Calculated properties

Crystal	Space group	Theory	Result
Sr2YCu4O8	Cmmm, #65	r2SCAN	mean Bader effective charge Q_B of Sr 1.63 e; mean Bader effective charge Q_B of Y 2.23 e; mean Bader effective charge Q_B of Cu 1.11 e; mean Bader effective charge Q_B of O -1.24 e
Tb3In5S12	P2_1/m, #11	r2SCAN	mean Bader effective charge Q_B of Tb 1.96 e; mean Bader effective charge Q_B of In 1.44 e; mean Bader effective charge Q_B of S -1.09 e
Pd4Pt5	Immm	r2SCAN	mean Bader effective charge Q_B of Pd 0.09 e; mean Bader effective charge Q_B of Pt -0.07 e
Rb3TaF8	P6_3mc, #186	r2SCAN	mean Bader effective charge Q_B of Rb 0.92 e; mean Bader effective charge Q_B of Ta 3.28 e; mean Bader effective charge Q_B of F -0.75 e
RhAs4	P2_1/c, #14	r2SCAN	mean Bader effective charge Q_B of Rh -0.09 e; mean Bader effective charge Q_B of As 0.02 e
Hf3Ni2CuZn3	P-62m, #189	r2SCAN	mean Bader effective charge Q_B of Hf 1.59 e; mean Bader effective charge Q_B of Ni -1.43 e; mean Bader effective charge Q_B of Cu -0.72 e; mean Bader effective charge Q_B of Zn -0.40 e
Cr2B3	Cmcm, #63	r2SCAN	mean Bader effective charge Q_B of Cr 0.99 e; mean Bader effective charge Q_B of B -0.66 e
Ga2TeSeS	Cc, #9	r²SCAN+rVV10	mean Bader effective charge Q_B of Ga 1.03 e; mean Bader effective charge Q_B of Te -0.41 e; mean Bader effective charge Q_B of Se -0.73 e; mean Bader effective charge Q_B of S -0.91 e
Bi4VTe7	P-3m1, #164	r²SCAN+rVV10	mean Bader effective charge Q_B of Bi 0.78 e; mean Bader effective charge Q_B of V 1.05 e; mean Bader effective charge Q_B of Te -0.60 e
CsMo2O2(PO4)(P2O7)	P2_1, #4	r²SCAN+U	mean Bader effective charge Q_B of Cs 0.93 e; mean Bader effective charge Q_B of Mo 2.71 e; mean Bader effective charge Q_B of P 3.90 e; mean Bader effective charge Q_B of O -1.39 e
Pd12Cu6Sn	R-3, #148	r2SCAN	mean Bader effective charge Q_B of Pd -0.21 e; mean Bader effective charge Q_B of Cu 0.25 e; mean Bader effective charge Q_B of Sn 0.94 e
LiZn2V3O8	C2/c	r²SCAN+U	mean Bader effective charge Q_B of Li 0.90 e; mean Bader effective charge Q_B of Zn 1.36 e; mean Bader effective charge Q_B of V 2.12 e; mean Bader effective charge Q_B of O -1.25 e
Sc3Zn2Al	P4/mmm, #123	r2SCAN	mean Bader effective charge Q_B of Sc 1.39 e; mean Bader effective charge Q_B of Zn -1.41 e; mean Bader effective charge Q_B of Al -1.36 e
Y2GeTe	R-3m, #166	r²SCAN+rVV10	mean Bader effective charge Q_B of Y 1.74 e; mean Bader effective charge Q_B of Ge -2.08 e; mean Bader effective charge Q_B of Te -1.39 e
Ca2Cu3Ga4	Fmmm, #69	r2SCAN	mean Bader effective charge Q_B of Ca 1.35 e; mean Bader effective charge Q_B of Cu -0.45 e; mean Bader effective charge Q_B of Ga -0.33 e
Rb2GaAlTe4	Fddd, #70	r²SCAN+rVV10	mean Bader effective charge Q_B of Rb 0.83 e; mean Bader effective charge Q_B of Ga 0.73 e; mean Bader effective charge Q_B of Al 2.01 e; mean Bader effective charge Q_B of Te -1.10 e
Ca2Ni3AlAs4	P-4m2, #115	r2SCAN	mean Bader effective charge Q_B of Ca 1.41 e; mean Bader effective charge Q_B of Ni -0.20 e; mean Bader effective charge Q_B of Al 1.92 e; mean Bader effective charge Q_B of As -1.03 e
Cs6SI2Cl2	C2/m, #12	r²SCAN+rVV10	mean Bader effective charge Q_B of Cs 0.81 e; mean Bader effective charge Q_B of S -1.49 e; mean Bader effective charge Q_B of I -0.83 e; mean Bader effective charge Q_B of Cl -0.86 e
Sc2ZrOs3Si3	Amm2	r2SCAN	mean Bader effective charge Q_B of Sc 1.58 e; mean Bader effective charge Q_B of Zr 1.67 e; mean Bader effective charge Q_B of Os -1.30 e; mean Bader effective charge Q_B of Si -0.31 e
Rb2Ce2PuS6	C2/m, #12	r²SCAN+rVV10	mean Bader effective charge Q_B of Rb 0.82 e; mean Bader effective charge Q_B of Ce 1.94 e; mean Bader effective charge Q_B of Pu 1.90 e; mean Bader effective charge Q_B of S -1.24 e
ZnSnP2O7	P-1, #2	r2SCAN	mean Bader effective charge Q_B of Zn 1.46 e; mean Bader effective charge Q_B of Sn 1.54 e; mean Bader effective charge Q_B of P 3.87 e; mean Bader effective charge Q_B of O -1.53 e
MgRh2P	Cmcm, #63	r2SCAN	mean Bader effective charge Q_B of Mg 1.61 e; mean Bader effective charge Q_B of Rh -0.72 e; mean Bader effective charge Q_B of P -0.18 e
Ba5As9	Fdd2	r²SCAN+rVV10	mean Bader effective charge Q_B of Ba 1.33 e; mean Bader effective charge Q_B of As -0.74 e
Ir5Ga2Si	Pbam	r2SCAN	mean Bader effective charge Q_B of Ir -0.70 e; mean Bader effective charge Q_B of Ga 0.95 e; mean Bader effective charge Q_B of Si 1.59 e
Cr3SiB4	Pmmm, #47	r2SCAN	mean Bader effective charge Q_B of Cr 0.85 e; mean Bader effective charge Q_B of Si 0.52 e; mean Bader effective charge Q_B of B -0.77 e
Rb2NbCl4F2	C2/m	r²SCAN+rVV10	mean Bader effective charge Q_B of Rb 0.88 e; mean Bader effective charge Q_B of Nb 2.40 e; mean Bader effective charge Q_B of Cl -0.69 e; mean Bader effective charge Q_B of F -0.71 e
Na2CuSi4O10	P-1, #2	r²SCAN+U	mean Bader effective charge Q_B of Na 0.90 e; mean Bader effective charge Q_B of Cu 1.28 e; mean Bader effective charge Q_B of Si 3.33 e; mean Bader effective charge Q_B of O -1.64 e
YSc2SnB	P4/mmm, #123	r2SCAN	mean Bader effective charge Q_B of Y 1.59 e; mean Bader effective charge Q_B of Sc 1.51 e; mean Bader effective charge Q_B of Sn -2.12 e; mean Bader effective charge Q_B of B -2.49 e
LaRh4B4	P4_2/n, #86	r2SCAN	mean Bader effective charge Q_B of La 1.68 e; mean Bader effective charge Q_B of Rh -0.37 e; mean Bader effective charge Q_B of B -0.05 e
Sr3MgRe2N6	P-3m1, #164	r2SCAN	mean Bader effective charge Q_B of Sr 1.55 e; mean Bader effective charge Q_B of Mg 1.74 e; mean Bader effective charge Q_B of Re 1.31 e; mean Bader effective charge Q_B of N -1.50 e
Sr3Pd2Sn3	Cmcm	r2SCAN	mean Bader effective charge Q_B of Sr 1.34 e; mean Bader effective charge Q_B of Pd -1.08 e; mean Bader effective charge Q_B of Sn -0.63 e
Zr5Ru6In	Immm, #71	r2SCAN	mean Bader effective charge Q_B of Zr 1.58 e; mean Bader effective charge Q_B of Ru -1.37 e; mean Bader effective charge Q_B of In 0.28 e